Computed values

Rb2K2ZnSb2 in R-3m; r²SCAN+rVV10; elastic constant (C11): 24.2 GPa; elastic constant (C12): 8.7 GPa; elastic constant (C13): 5.4 GPa; elastic constant (C33): 35.9 GPa; elastic constant (C44): 3.4 GPa; elastic constant (C14): 0.7 GPa
chalcopyrite AgGaSe2; HSE06 + spin-orbit coupling; undoped Seebeck coefficient with scattering by density of states (900 K): -763 μV/K
Ce2O3 in P-3m1; rVV10; energy of formation: -3.5 eV per atom [experimental value: formation enthalpy -1800 kJ/mol (298 K)]
HfMo in Fd-3m; HISS; volume: 18 Å³ per atom
TlInP2 in R3m; r2SCAN; computed band gap: 0.0 eV
Sr3Zn8 in Immm, no. 71; r2SCAN; mean Bader charge (Sr): 1.36 e; mean Bader charge (Zn): -0.51 e
SrY2PtO6 in P21/c, no. 14; r2SCAN; energy above hull: 126 meV/atom; cohesive energy: 5.97 eV/atom; density: 6.70 g/cm³; formation energy with spin-orbit coupling: -2.706 eV/atom
Rb4PbBr6 in R-3c, no. 167; r²SCAN+rVV10 shifted to the HSE06 gap; onset of direct absorption at 1 per μm: 4.85 eV; computed onset above band gap: 0.08 eV; onset of direct absorption at 10 per μm: 4.89 eV; direct absorption at 589 nm: 0.00 per μm; efficiency of an ideal solar cell 0.5 μm thick by direct absorption: 0.0 %
Ca2HfRuO6 in P21/c, no. 14; r2SCAN; states at the Fermi level: 0.082 per eV per atom
Ba3SrZn2W2O12 in R3m, Li on Zn's site, site 3a at 0 0 0.63, in the growth that favours it most; r²SCAN with HSE06 band edges; formation energy with Fermi level at valence band top (charge -1): 1.83 eV
SrSn2Se4 in Pnma, no. 62; r²SCAN+rVV10; energy above hull: 66 meV/atom; cohesive energy: 3.75 eV/atom; density: 4.65 g/cm³; formation energy with spin-orbit coupling: -0.938 eV/atom [experimental value: SrSn2Se4 (orthorhombic): density 5.245 g/cm³ (X-ray density)]
RbPrS2 in R-3m, no. 166; r²SCAN+rVV10 shifted to the HSE06 gap; refractive index at 589 nm (across c): 2.31; refractive index at 589 nm (along c): 2.17